tetragonal CoPtP (P4/nmm) by r2SCAN -> unit cell volume (6 atoms) 75.24 Å³, volume per atom 12.54 Å³
tetragonal Ge4SSeTe2 (P-4m2) by PBEsol -> unit cell volume 197.1 Å³, number of formula units Z 1, volume per atom 24.64 Å³
Na3NdY2S6 (C2/m) by r2SCAN -> unit cell volume (24 atoms) 558.5 Å³
Ru2IrO7 (Pnma) by r2SCAN+rVV10 -> unit cell volume (Z = 4) 420.8 Å³, volume per atom 10.52 Å³